DFT results

When PbF<sub>2</sub> [P-62c, No. 190] is calculated with DFT-r2SCAN, the unit cell volume is 287.8 Å³, the number of formula units Z is 6 and the volume per atom is 15.99 Å³.

We ran DFT-r2SCAN on Mg<sub>2</sub>NiZn<sub>2</sub> [Ibam, No. 72] and found that its unit cell volume is 322.6 Å³, its number of formula units Z is 4 and its volume per atom is 16.13 Å³.